Crystal, Space group, Theory, Distance to the next valence band [eV]
ordered MgTe0.75Se0.25, No. 115, r²SCAN+rVV10, 0.00
La2CdGeO6, No. 148, r²SCAN, 0.00